Simulation summary

Task: estimate the r²SCAN+rVV10 result for CuIn3Sb2Te2 in P-4m2.
Answer: mean atomic volume 32 A^3/atom

Q: What does r2SCAN meta-GGA give for FeNi2GaN in P4/mmm?
A: The magnetic moment is 0.4 Bohr magnetons per atom.

Q: What does r²SCAN+rVV10 give for the (11-20) surface of AlP3 in R-3m (10.6 Å film)?
A: The surface energy σ is 1.0 J/m2.

Task: estimate the r2SCAN meta-GGA result for the (311) facet of Lu2RuAl in Fm-3m.
Answer: surface energy σ 1.5 J/m2

Task: estimate the HSE06 + spin-orbit coupling result for a GaAsSb (62.5% Sb)/InAlAs (68.75% In) heterostructure grown on InP(001).
Answer: conduction-band edge of In0.6875Al0.3125As above that of GaAs0.375Sb0.625 -0.254 eV, valence-band edge of GaAs0.375Sb0.625 above that of In0.6875Al0.3125As 0.610 eV, calculated E_g(GaAs0.375Sb0.625) 0.648 eV and calculated E_g(In0.6875Al0.3125As) 1.003 eV

Task: estimate the HSE06 hybrid DFT result for chlorine substituting for oxygen in orthorhombic perovskite yttrium orthocobaltite (8d site (0.2, 0.55, 0.69)).
Answer: trap level E_t − E_v (0/+) 2.44 eV and trap depth E_c − E_t (0/+) 0.73 eV

Q: What does vdW-DF2 give for HfMo2O8 in P-3m1 (remark: without LO-TO splitting)?
A: The highest-frequency Γ mode without LO–TO splitting is 955 cm⁻¹.

Q: What does r2SCAN meta-GGA give for RbNdP4O12 (rubidium neodymium tetraphosphate) in C2/c (remark: 4f levels left out)?
A: The calculated band gap E_g is 6.2 eV.

Task: estimate the r²SCAN+rVV10 shifted to the HSE06 gap result for In2S3 (diindium trisulfide) in C2/m.
Answer: calculated blueshift of the absorption onset from the bandgap 0.23 eV, E_onset (direct absorption, α = 10/μm) 3.01 eV, linear absorption coefficient (direct transitions, 589 nm) 1.6 per μm and theoretical maximum power conversion efficiency of a 0.5 μm thick solar cell from direct absorption 21.3 %

Task: estimate the r2SCAN meta-GGA result for SrY5In6 in Immm.
Answer: plasma frequency 3.32 eV, root mean square (RMS) electron velocity on the Fermi surface 4.90 ×10⁵ m/s, ρ·λ 24.0 ×10⁻¹⁶ Ω m², lowest free-carrier plasma energy 3.29 eV, maximum plasma energy ħω_p 3.35 eV and ρλ product along the best axis 23.2 ×10⁻¹⁶ Ω m²

Q: What does r2SCAN meta-GGA give for Nb6RhIr in Pm-3?
A: The R at λ = 450 nm is 64 %, the R at λ = 550 nm is 67 %, the R at λ = 633 nm is 65 % and the R at λ = 650 nm is 66 %.

Task: estimate the r²SCAN+rVV10 with HSE06 band edges result for an orthorhombic Pd7Se4(110)/hexagonal ZnO(10-10) stack (remark: this method failed a lab check: a barrier's change between two metals on one substrate).
Answer: E_c − E_F at the interface 0.447 eV and E_F − E_v at the interface 2.07 eV